DFT results

V6NiRu (space group Pm-3) by r2SCAN meta-GGA -> CIELAB lightness L* 84, color coordinate a* 1, CIELAB yellow-blue coordinate b* 3, CIELAB chroma C* 3
CaLaIr2Zn (space group Imm2) by r2SCAN meta-GGA -> CIELAB lightness L* 75, color coordinate a* 2, CIELAB yellow-blue coordinate b* 6, CIELAB chroma C* 6
C15 ZrMo2 by r2SCAN meta-GGA -> CIELAB lightness L* 84, color coordinate a* -1, CIELAB yellow-blue coordinate b* 1, CIELAB chroma C* 1
LaPd3Au9 (space group C2/m) by r2SCAN meta-GGA -> CIELAB lightness L* 79, color coordinate a* -1, CIELAB yellow-blue coordinate b* 4, CIELAB chroma C* 4
La4CO3 (space group Cmmm) by r2SCAN meta-GGA -> CIELAB lightness L* 57, color coordinate a* -2, CIELAB yellow-blue coordinate b* 17, CIELAB chroma C* 17
LaCu8Al4 (space group I4/mmm) by r2SCAN meta-GGA -> CIELAB lightness L* 80, color coordinate a* 2, CIELAB yellow-blue coordinate b* 1, CIELAB chroma C* 2
ScFe3C (space group Pm-3m) by r2SCAN meta-GGA -> CIELAB lightness L* 72, color coordinate a* 0.00, CIELAB yellow-blue coordinate b* 4, CIELAB chroma C* 4
La3Rh7Zn2 (space group R-3m) by r2SCAN meta-GGA -> CIELAB lightness L* 81, color coordinate a* -1, CIELAB yellow-blue coordinate b* 4, CIELAB chroma C* 4
SrScGe (space group P4/nmm) by r2SCAN meta-GGA -> CIELAB lightness L* 72, color coordinate a* 0.00, CIELAB yellow-blue coordinate b* 4, CIELAB chroma C* 4
Sr3Ag2O5 (space group Immm) by r2SCAN meta-GGA -> CIELAB lightness L* 50, color coordinate a* 12, CIELAB yellow-blue coordinate b* 11, CIELAB chroma C* 16
NiPt5Ag2 (space group I4/mmm) by r2SCAN meta-GGA -> CIELAB lightness L* 86, color coordinate a* 0.00, CIELAB yellow-blue coordinate b* 4, CIELAB chroma C* 4
TiVMoZn (space group P4mm) by r2SCAN meta-GGA -> CIELAB lightness L* 81, color coordinate a* 1, CIELAB yellow-blue coordinate b* 1, CIELAB chroma C* 2
TiNi5Zn2 (space group I4/mmm) by r2SCAN meta-GGA -> CIELAB lightness L* 84, color coordinate a* 2, CIELAB yellow-blue coordinate b* 1, CIELAB chroma C* 2
TiV2Ir9 (space group P4/mmm) by r2SCAN meta-GGA -> CIELAB lightness L* 85, color coordinate a* 1, CIELAB yellow-blue coordinate b* -3, CIELAB chroma C* 3
Ca2Rh4InGe3 (space group P-4m2) by r2SCAN meta-GGA -> CIELAB lightness L* 80, color coordinate a* 1, CIELAB yellow-blue coordinate b* 6, CIELAB chroma C* 6
Pd5ZnAl2 (space group I4/mmm) by r2SCAN meta-GGA -> CIELAB lightness L* 82, color coordinate a* 1, CIELAB yellow-blue coordinate b* 7, CIELAB chroma C* 7
ScNiSi (space group Pnma) by r2SCAN meta-GGA -> CIELAB lightness L* 74, color coordinate a* 3, CIELAB yellow-blue coordinate b* 4, CIELAB chroma C* 5
TiW6Cr (space group P4/mmm) by r2SCAN meta-GGA -> CIELAB lightness L* 80, color coordinate a* 2, CIELAB yellow-blue coordinate b* 1, CIELAB chroma C* 2
LaMn2Si2 (space group I4/mmm) by r2SCAN meta-GGA -> CIELAB lightness L* 76, color coordinate a* -2, CIELAB yellow-blue coordinate b* 3, CIELAB chroma C* 4
Ir5GaAl4 (space group P4/mmm) by r2SCAN meta-GGA -> CIELAB lightness L* 72, color coordinate a* 2, CIELAB yellow-blue coordinate b* 3, CIELAB chroma C* 4
Sr4Au2O (space group I4/mmm) by r2SCAN meta-GGA -> CIELAB lightness L* 79, color coordinate a* -1, CIELAB yellow-blue coordinate b* 19, CIELAB chroma C* 19
Tb2CuGe6 (space group Amm2) by r2SCAN meta-GGA -> CIELAB lightness L* 83, color coordinate a* 0.00, CIELAB yellow-blue coordinate b* 2, CIELAB chroma C* 2
Fr2Hg2F7 (space group C2/m) by r2SCAN meta-GGA -> CIELAB lightness L* 31, color coordinate a* 5, CIELAB yellow-blue coordinate b* -2, CIELAB chroma C* 5
Y4Mg2C (space group Cmmm) by r2SCAN meta-GGA -> CIELAB lightness L* 76, color coordinate a* -2, CIELAB yellow-blue coordinate b* 4, CIELAB chroma C* 4